First-principles data

At the r2SCAN+SOC level, negative charge carriers (e⁻) in tetragonal MgGaAlSe4 (I-4, no. 82) shows a Seebeck coefficient S at T = 600 K and doping concentration 1e+18 cm⁻³ of -423 μV/K, a Seebeck coefficient S at T = 600 K and doping concentration 1e+19 cm⁻³ of -236 μV/K, a Seebeck coefficient S at T = 600 K and doping concentration 1e+20 cm⁻³ of -121 μV/K and a Seebeck coefficient S at T = 600 K and doping concentration 1e+21 cm⁻³ of -69 μV/K.
At the HSE06+SOC level, free holes in triclinic Ag2AsPSe4 (P1, no. 1) shows a Seebeck coefficient S at T = 600 K and doping concentration 1e+18 cm⁻³ of 729 μV/K, a Seebeck coefficient S at T = 600 K and doping concentration 1e+19 cm⁻³ of 531 μV/K, a Seebeck coefficient S at T = 600 K and doping concentration 1e+20 cm⁻³ of 334 μV/K and a Seebeck coefficient S at T = 600 K and doping concentration 1e+21 cm⁻³ of 147 μV/K.
According to HSE06+SOC, negative charge carriers (e⁻) in cubic Ca6Ge2O (Fm-3m, no. 225) has a Seebeck coefficient S at T = 600 K and doping concentration 1e+18 cm⁻³ of -466 μV/K, a Seebeck coefficient S at T = 600 K and doping concentration 1e+19 cm⁻³ of -273 μV/K, a Seebeck coefficient S at T = 600 K and doping concentration 1e+20 cm⁻³ of -109 μV/K and a Seebeck coefficient S at T = 600 K and doping concentration 1e+21 cm⁻³ of -70 μV/K.
At the r2SCAN+SOC level, free holes in tetragonal Rb2HgO2 (I4/mmm, no. 139) shows a Seebeck coefficient S at T = 600 K and doping concentration 1e+18 cm⁻³ of 803 μV/K, a Seebeck coefficient S at T = 600 K and doping concentration 1e+19 cm⁻³ of 605 μV/K, a Seebeck coefficient S at T = 600 K and doping concentration 1e+20 cm⁻³ of 409 μV/K and a Seebeck coefficient S at T = 600 K and doping concentration 1e+21 cm⁻³ of 225 μV/K.
According to r2SCAN+SOC, negative charge carriers (e⁻) in triclinic tin(IV) pyrophosphate (P-1, no. 2) has a Seebeck coefficient S at T = 600 K and doping concentration 1e+18 cm⁻³ of -532 μV/K, a Seebeck coefficient S at T = 600 K and doping concentration 1e+19 cm⁻³ of -336 μV/K, a Seebeck coefficient S at T = 600 K and doping concentration 1e+20 cm⁻³ of -154 μV/K and a Seebeck coefficient S at T = 600 K and doping concentration 1e+21 cm⁻³ of -37 μV/K.
At the HSE06+SOC level, negative charge carriers (e⁻) in cubic cesium hexachlorogermanate (Fm-3m, no. 225) shows a Seebeck coefficient S at T = 600 K and doping concentration 1e+18 cm⁻³ of -517 μV/K, a Seebeck coefficient S at T = 600 K and doping concentration 1e+19 cm⁻³ of -321 μV/K, a Seebeck coefficient S at T = 600 K and doping concentration 1e+20 cm⁻³ of -143 μV/K and a Seebeck coefficient S at T = 600 K and doping concentration 1e+21 cm⁻³ of -36 μV/K.
At the HSE06+SOC level, free holes in rhombohedral magnesium hexafluorogermanate (R-3, no. 148) (remark: The holes are so heavy that they may hop rather than move in bands, which the calculation assumes) shows a Seebeck coefficient S at T = 600 K and doping concentration 1e+18 cm⁻³ of 919 μV/K, a Seebeck coefficient S at T = 600 K and doping concentration 1e+19 cm⁻³ of 721 μV/K, a Seebeck coefficient S at T = 600 K and doping concentration 1e+20 cm⁻³ of 522 μV/K and a Seebeck coefficient S at T = 600 K and doping concentration 1e+21 cm⁻³ of 324 μV/K.
At the HSE06+SOC level, electrons in KAs4O6Cl (P6/mmm) shows a Seebeck coefficient S at T = 600 K and doping concentration 1e+18 cm⁻³ of -678 μV/K, a Seebeck coefficient S at T = 600 K and doping concentration 1e+19 cm⁻³ of -480 μV/K, a Seebeck coefficient S at T = 600 K and doping concentration 1e+20 cm⁻³ of -288 μV/K and a Seebeck coefficient S at T = 600 K and doping concentration 1e+21 cm⁻³ of -126 μV/K.